{"formula": "Pd5SiAs", "sg": "P4/mmm", "xc": "PBEsol+DMFT", "largest lasting moment of a d shell in the paramagnet [μB]": 0.020, "largest instantaneous moment of a d shell [μB]": 0.752, "mass enhancement of the quasiparticles": 1.034}
{"formula": "TiCrN", "sg": "P4/nmm", "case": "point defect V_Cr⁰, 24-atom supercell", "xc": "PBEsol+DMFT", "largest lasting moment of a d shell in the paramagnet [μB]": 0.466, "largest instantaneous moment of a d shell [μB]": 2.130}
{"formula": "VSn2", "sg": "P6222", "xc": "PBEsol+DMFT", "largest lasting moment of a d shell in the paramagnet [μB]": 0.812, "largest instantaneous moment of a d shell [μB]": 2.185, "mass enhancement of the quasiparticles": 1.742}
{"formula": "RhPt4 (0001)", "sg": "R-3m", "case": "film thickness 11.2 Å", "xc": "PBEsol+DMFT", "largest lasting moment of a d shell in the paramagnet [μB]": 0.283, "largest instantaneous moment of a d shell [μB]": 1.328, "mass enhancement of the quasiparticles": 1.095}
{"formula": "MnPt6Ni", "sg": "P4/mmm", "xc": "PBEsol+DMFT", "largest lasting moment of a d shell in the paramagnet [μB]": 3.908, "largest instantaneous moment of a d shell [μB]": 4.026}
{"formula": "TiRhCoSn", "sg": "F-43m", "xc": "PBEsol+DMFT", "remark": "not the ground state", "largest lasting moment of a d shell in the paramagnet [μB]": 1.160, "largest instantaneous moment of a d shell [μB]": 1.626}
{"formula": "Lu4FeZn3", "sg": "P4/mmm", "xc": "PBEsol+DMFT", "largest lasting moment of a d shell in the paramagnet [μB]": 0.489, "largest instantaneous moment of a d shell [μB]": 1.762, "mass enhancement of the quasiparticles": 1.153}
{"formula": "Na2MnTiS4", "sg": "P2/m", "case": "point defect Ag_Mn, substitution level 1/4", "xc": "PBEsol+DMFT", "largest lasting moment of a d shell in the paramagnet [μB]": 4.401, "largest instantaneous moment of a d shell [μB]": 4.455}
{"formula": "NbPtCu4", "sg": "F-43m", "xc": "PBEsol+DMFT", "largest lasting moment of a d shell in the paramagnet [μB]": 0.152, "largest instantaneous moment of a d shell [μB]": 1.780, "mass enhancement of the quasiparticles": 1.054}
{"formula": "MnGeTe3", "sg": "R-3", "case": "sheet, 2 layers", "xc": "PBEsol+DMFT", "largest lasting moment of a d shell in the paramagnet [μB]": 4.007, "largest instantaneous moment of a d shell [μB]": 4.100}
{"formula": "Co3Pd", "sg": "P-6m2", "xc": "PBEsol+DMFT", "largest lasting moment of a d shell in the paramagnet [μB]": 1.074, "largest instantaneous moment of a d shell [μB]": 1.708, "mass enhancement of the quasiparticles": 2.630}
{"formula": "ZrRuSi", "sg": "Pnma", "xc": "PBEsol+DMFT", "largest lasting moment of a d shell in the paramagnet [μB]": 0.065, "largest instantaneous moment of a d shell [μB]": 1.464, "mass enhancement of the quasiparticles": 1.059}